Computed values

compound	functional	remark	dielectric constant κ (static)
non-crystalline La-Nb-Ga-O (cation ratio La:Nb:Ga = 52:34:14)	DFT (r2SCAN)	a learned potential made the glass	21.521